Computed values

| Compound | Space group | Theory | Result |
|---|---|---|---|
| C22H18CuLu2N2O18 | P-1 | r2SCAN+rVV10 | elastic tensor component C11 37.4 GPa; elastic tensor component C12 13.5 GPa; elastic tensor component C13 23.1 GPa; elastic tensor component C22 33.2 GPa; elastic tensor component C23 14.0 GPa; elastic tensor component C33 40.5 GPa |
| monoclinic La4Ag2C | C2/m | r2SCAN | elastic tensor component C46 1.8 GPa |